Computed values

With r2SCAN+SOC, we obtain for AgAl3As2Se2 (space group P-4m2, No. 115) an average electron effective mass of 0.16 m_0.

With r2SCAN, we obtain for ordered Na0.25Li0.75NbO3 (space group Im-3m, No. 229) (remark: doubtful) an average electron effective mass of 0.42 m_0.

With r2SCAN+rVV10, we obtain for stannic chloride (SnCl4) (space group P21/c, No. 14) an average electron effective mass of 0.90 m_0.

Calculations on NiIn10S10 (space group Pbam, No. 55) with r2SCAN yield an average electron effective mass of 0.15 m_0.

With r2SCAN+U, we obtain for Mn5Si4O14 (space group P-1, No. 2) an average electron effective mass of 19.00 m_0.

Calculations on C30H16N4 (space group P-1) with r2SCAN+rVV10 yield an average electron effective mass of 2.40 m_0.

With r2SCAN+rVV10, we obtain for C30H34 (space group P-1, No. 2) an average electron effective mass of 2.70 m_0.

With LDA, we obtain for Rb2ZnCl2Br2 (space group I4/mmm, No. 139) an average electron effective mass of 0.43 m_0.

Calculations on LiMn2O2(PO4)2 (space group P1, No. 1) with r2SCAN+U yield an average electron effective mass of 4.60 m_0.

Calculations on AgRhSe2 (space group P63/mmc, No. 194) with r2SCAN yield an average electron effective mass of 0.26 m_0.

Calculations on LiRa2AtO6 (space group Fm-3m, No. 225) with r2SCAN yield an average electron effective mass of 0.54 m_0.

With r2SCAN, we obtain for CdZn5Se3S3 (space group R3) (1 + 1 superlattice) an average electron effective mass of 0.16 m_0.